ZrAu8 in I4/mmm by r2SCAN meta-GGA -> unit-cell volume (Z = 2) 324.4 Å³, volume per atom 18.02 Å³
Fe20Al3B6 in Fm-3m by r2SCAN meta-GGA -> unit-cell volume 1226 Å³, number of atoms in the cell 116, volume per atom 10.57 Å³
TbTiFe11C in Imm2 by DFT (PBE) -> unit-cell volume 349.7 Å³, number of formula units Z 2, volume per atom 12.49 Å³
HfWNb2C4 in Pmmm by r2SCAN meta-GGA -> unit-cell volume (Z = 1) 90.11 Å³
Y-124 (Y124) by vdW-DF3-opt2 -> unit-cell volume (30 atoms) 402.3 Å³
PtPd3P in C2/m by N12 -> unit-cell volume 297.2 Å³, number of atoms in the cell 20, volume per atom 14.86 Å³
Sc5Rh6Au in Immm by r2SCAN meta-GGA -> unit-cell volume (24 atoms) 389.3 Å³, volume per atom 16.22 Å³
NaCuMnSe2 in Cm by r2SCAN meta-GGA -> unit-cell volume (Z = 2) 207.2 Å³, volume per atom 20.72 Å³
CdZn3O4 in Pm by DFT (PBEsol) -> unit-cell volume 102.0 Å³, number of formula units Z 1, volume per atom 12.75 Å³
Heusler TaRu2Al in Fm-3m by DFT (PBEsol) -> unit-cell volume (Z = 4) 229.4 Å³, volume per atom 14.33 Å³
CrVO4-type iron(III) phosphate by PET-OMat-S (machine-learned potential) -> unit-cell volume 269.4 Å³, number of atoms in the cell 24
LiHS in Ama2 by DFT (PBEsol) -> unit-cell volume (12 atoms) 182.6 Å³, volume per atom 15.21 Å³
InTe in R-3m by r2SCAN+D3(BJ) -> unit-cell volume (hexagonal axes, 12 atoms) 433.3 Å³, volume per atom 36.11 Å³
Sc4AlN5 in R-3m by SevenNet-l3i5+D3(BJ) (machine-learned potential) -> unit-cell volume (hexagonal axes) 318.2 Å³, number of atoms in the cell 30
tantalum monosulfide (TaS) in P63/mmc by optPBE-vdW -> unit-cell volume (4 atoms) 62.79 Å³
Rb2NaAgTiSe4 in C222 by MACE-MPA-0+D3(BJ) (machine-learned potential) -> unit-cell volume 545.3 Å³, number of formula units Z 2